Q: What does DFT (PBE) give for α-quartz germanium dioxide in P3_221, #154?
A: The volume of the unit cell (9 atoms) is 129.3 Å³.

Q: What does r2SCAN+rVV10 give for Cu2Be13Te14 in P2221?
A: The volume of the unit cell is 1275 Å³ and the number of formula units Z is 2.

Q: What does DFT-LDA give for ordered Ga0.4Al0.6P in R3m, #160?
A: The volume of the unit cell (hexagonal axes, 30 atoms) is 598.6 Å³.

Task: estimate the r2SCAN+rVV10 result for RbIn in R-3m.
Answer: volume of the unit cell (hexagonal axes, 12 atoms) 626.6 Å³

Q: What does PET-OMat-S (machine-learned potential) give for In1 Pd9 Sn2 in P4/mmm, #123?
A: The volume of the unit cell is 197.6 Å³ and the number of formula units Z is 1.

Q: What does r2SCAN+D4 give for Cl5 F1 O1 P2 in P-1, #2?
A: The volume of the unit cell is 447.3 Å³ and the number of formula units Z is 2.

Q: What does r2SCAN+rVV10 give for AgCuCdSiS4 in Pc?
A: The volume of the unit cell is 325.1 Å³ and the number of atoms in the cell is 16.

Q: What does hybrid DFT (HSE06) give for Mg1 Se1 Te4 Zn4 in R3m, #160?
A: The volume of the unit cell (hexagonal axes, 30 atoms) is 860.9 Å³.